Crystal; Symmetry; Functional; Result
Y2Sc2Si2O; I4/mmm; r2SCAN; "occupation n_2p per O atom 4.9; DOS-weighted average of E − EF over occupied O 2p states -6.71 eV"
AcMn2PaO8; I-4; r2SCAN+U; "occupation n_3d per Mn atom 4.8; Mn 3d-band center vs. VBM (occupied states) -3.83 eV; occupation n_6d per Ac atom 1.0; Ac 6d-band center vs. VBM (occupied states) -3.45 eV; occupation n_5f per Ac atom 0.4; Ac 5f-band center vs. VBM (occupied states) -2.86 eV"
MnInAlS4 (manganese indium aluminum sulfide); Imma; r2SCAN; "occupation n_3p per S atom 4.8; S 3p-band center vs. VBM (occupied states) -3.30 eV"
YBiF6; Fm-3m; r2SCAN; "occupation n_2p per F atom 5.6; F 2p-band center vs. VBM (occupied states) -2.51 eV"
C5H13NO; P2_1/c; r2SCAN+rVV10; "occupation n_2p per N atom 4.1; N 2p-band center vs. VBM (occupied states) -3.87 eV"
La8PtZn2 intermetallic; C2/m; r2SCAN; "occupation n_3d per Zn atom 9.9; DOS-weighted average of E − EF over occupied Zn 3d states -7.07 eV"
NaCaAlF6·H2O; C2/c; r2SCAN; "occupation n_2p per F atom 5.7; F 2p-band center vs. VBM (occupied states) -1.83 eV"
ZrB12 (zirconium boride); Fm-3m; r2SCAN; "occupation n_4d per Zr atom 2.6; DOS-weighted average of E − EF over occupied Zr 4d states -4.20 eV; occupation n_2p per B atom 2.4; DOS-weighted average of E − EF over occupied B 2p states -5.74 eV"
orthorhombic CaZrO3; Pnma; r2SCAN; "occupation n_4d per Zr atom 1.8; Zr 4d-band center vs. VBM (occupied states) -2.56 eV; occupation n_2p per O atom 5.1; O 2p-band center vs. VBM (occupied states) -1.47 eV"
Sr3Rh2Pd2Sb4 (strontium rhodium palladium antimonide); P-3m1; r2SCAN+rVV10; "occupation n_4d per Rh atom 8.6; DOS-weighted average of E − EF over occupied Rh 4d states -2.29 eV; occupation n_4d per Pd atom 9.5; DOS-weighted average of E − EF over occupied Pd 4d states -2.78 eV; occupation n_5s per Sb atom 1.6; DOS-weighted average of E − EF over occupied Sb 5s states -9.54 eV"
BaZnF4 (barium zinc fluoride); I4/mcm; r2SCAN; "occupation n_5p per Ba atom 5.9; Ba 5p-band center vs. VBM (occupied states) -9.11 eV; occupation n_3d per Zn atom 9.9; Zn 3d-band center vs. VBM (occupied states) -3.50 eV; occupation n_2p per F atom 5.8; F 2p-band center vs. VBM (occupied states) -2.12 eV"
BaNb2N4 (barium niobium nitride); Cc; r2SCAN; "occupation n_5p per Ba atom 6.0; Ba 5p-band center vs. VBM (occupied states) -11.50 eV; occupation n_4d per Nb atom 3.0; Nb 4d-band center vs. VBM (occupied states) -2.90 eV; occupation n_2p per N atom 4.2; N 2p-band center vs. VBM (occupied states) -1.96 eV"
K5CoO2S; P4/mmm; r2SCAN+rVV10; "occupation n_3p per S atom 5.4; S 3p-band center vs. VBM (occupied states) -2.29 eV"
CeAu2Ge2 (cerium gold germanide); C2/m; r2SCAN; "occupation n_4s per Ge atom 1.4; DOS-weighted average of E − EF over occupied Ge 4s states -9.13 eV; occupation n_4p per Ge atom 3.0; DOS-weighted average of E − EF over occupied Ge 4p states -3.72 eV"
Y6NiCu2 intermetallic; Immm; r2SCAN; "occupation n_4d per Y atom 2.1; DOS-weighted average of E − EF over occupied Y 4d states -1.40 eV; occupation n_3d per Ni atom 8.8; DOS-weighted average of E − EF over occupied Ni 3d states -1.82 eV; occupation n_3d per Cu atom 9.7; DOS-weighted average of E − EF over occupied Cu 3d states -3.43 eV"
Ba3Pd8Pt; R-3m; r2SCAN; "occupation n_5p per Ba atom 5.9; DOS-weighted average of E − EF over occupied Ba 5p states -13.13 eV; occupation n_4d per Pd atom 9.4; DOS-weighted average of E − EF over occupied Pd 4d states -2.30 eV; occupation n_5d per Pt atom 9.2; DOS-weighted average of E − EF over occupied Pt 5d states -2.63 eV"
Sc2HfCo intermetallic; Cmcm; r2SCAN; "occupation n_3d per Sc atom 1.8; DOS-weighted average of E − EF over occupied Sc 3d states -1.40 eV; occupation n_5d per Hf atom 3.2; DOS-weighted average of E − EF over occupied Hf 5d states -1.57 eV; occupation n_3d per Co atom 7.9; DOS-weighted average of E − EF over occupied Co 3d states -1.93 eV"
Co3(AsO4)2; P21/c; r2SCAN+U; "occupation n_2p per O atom 5.1; O 2p-band center vs. VBM (occupied states) -3.55 eV"
La2N2Se; C2/c; r2SCAN; "occupation n_5d per La atom 1.6; La 5d-band center vs. VBM (occupied states) -3.44 eV; occupation n_4f per La atom 0.3; La 4f-band center vs. VBM (occupied states) -2.16 eV; occupation n_2p per N atom 3.5; N 2p-band center vs. VBM (occupied states) -4.48 eV"
SrMg2Ag2Sn2 intermetallic; R-3m; r2SCAN; "occupation n_4d per Ag atom 9.8; DOS-weighted average of E − EF over occupied Ag 4d states -5.36 eV; occupation n_5s per Sn atom 1.7; DOS-weighted average of E − EF over occupied Sn 5s states -7.54 eV; occupation n_5p per Sn atom 4.0; DOS-weighted average of E − EF over occupied Sn 5p states -2.31 eV"
Eu2NiRhIn4 intermetallic; Amm2; r2SCAN; "occupation n_5d per Eu atom 1.7; DOS-weighted average of E − EF over occupied Eu 5d states -2.83 eV; occupation n_4f per Eu atom 6.8; DOS-weighted average of E − EF over occupied Eu 4f states -0.34 eV; occupation n_3d per Ni atom 8.9; DOS-weighted average of E − EF over occupied Ni 3d states -1.55 eV"
EuIrIn4 intermetallic; Pmma; r2SCAN; "occupation n_5s per In atom 1.0; DOS-weighted average of E − EF over occupied In 5s states -5.81 eV; occupation n_5p per In atom 2.0; DOS-weighted average of E − EF over occupied In 5p states -3.22 eV"
Na3Mn2US6 (sodium manganese uranium sulfide); C2/m; r2SCAN; "occupation n_3d per Mn atom 5.3; Mn 3d-band center vs. VBM (occupied states) -2.57 eV; occupation n_6d per U atom 2.6; occupation n_5f per U atom 2.9; U 5f-band center vs. VBM (occupied states) -1.06 eV; occupation n_3p per S atom 4.9"
K4OsO4 (potassium osmium oxide); I4/m; r2SCAN; "occupation n_3p per K atom 5.9; K 3p-band center vs. VBM (occupied states) -14.04 eV; occupation n_5d per Os atom 5.7; Os 5d-band center vs. VBM (occupied states) -3.58 eV; occupation n_2p per O atom 5.0; O 2p-band center vs. VBM (occupied states) -3.33 eV"
GaSnI2Cl; Cmcm; r2SCAN+rVV10; "occupation n_5p per I atom 5.2; I 5p-band center vs. VBM (occupied states) -2.22 eV; occupation n_3p per Cl atom 5.4; Cl 3p-band center vs. VBM (occupied states) -3.48 eV"
TaW intermetallic; P4/nmm; r2SCAN; "occupation n_5d per Ta atom 4.0; DOS-weighted average of E − EF over occupied Ta 5d states -1.98 eV; occupation n_5d per W atom 5.0; DOS-weighted average of E − EF over occupied W 5d states -2.33 eV"
Na2TiO2F; C2/m; r2SCAN+U; "occupation n_3d per Ti atom 2.2; Ti 3d-band center vs. VBM (occupied states) -3.27 eV; occupation n_2p per O atom 5.1; O 2p-band center vs. VBM (occupied states) -4.68 eV; occupation n_2p per F atom 5.8; F 2p-band center vs. VBM (occupied states) -6.01 eV"
C4N4Te; P2_12_12_1; r2SCAN+rVV10; "occupation n_2p per C atom 2.4; C 2p-band center vs. VBM (occupied states) -5.57 eV; occupation n_2p per N atom 3.6; N 2p-band center vs. VBM (occupied states) -3.49 eV; occupation n_5s per Te atom 1.7; Te 5s-band center vs. VBM (occupied states) -9.36 eV"
AcIr3Ge2; P6/mmm; r2SCAN; "occupation n_4s per Ge atom 1.3; DOS-weighted average of E − EF over occupied Ge 4s states -10.07 eV; occupation n_4p per Ge atom 2.7; DOS-weighted average of E − EF over occupied Ge 4p states -4.63 eV"
TiCu3Au4 intermetallic; Pmma; r2SCAN; "occupation n_3d per Ti atom 2.9; DOS-weighted average of E − EF over occupied Ti 3d states -2.45 eV; occupation n_3d per Cu atom 9.8; DOS-weighted average of E − EF over occupied Cu 3d states -2.67 eV; occupation n_5d per Au atom 9.7; DOS-weighted average of E − EF over occupied Au 5d states -5.20 eV"
NiRh2Cu6 intermetallic; P-1; r2SCAN; "occupation n_3d per Ni atom 8.9; DOS-weighted average of E − EF over occupied Ni 3d states -1.54 eV; occupation n_4d per Rh atom 8.5; DOS-weighted average of E − EF over occupied Rh 4d states -2.65 eV; occupation n_3d per Cu atom 9.8; DOS-weighted average of E − EF over occupied Cu 3d states -2.81 eV"
YbAcON; Pca2_1; r2SCAN; "occupation n_5d per Yb atom 1.0; Yb 5d-band center vs. VBM (occupied states) -4.37 eV; occupation n_4f per Yb atom 13.7; Yb 4f-band center vs. VBM (occupied states) -0.15 eV; occupation n_6d per Ac atom 1.3; Ac 6d-band center vs. VBM (occupied states) -3.25 eV"